DFT results

r²SCAN gives monoclinic Cr2PoTe2 [C2/c] a self-consistent anisotropy field in r2SCAN of 11.9 T, a self-consistent magnetic hardness κ in r2SCAN of 3.33, a self-consistent bound on the energy product in r2SCAN of 57 kJ/m³ and a magnetisation μ0M in r2SCAN of 0.53 T.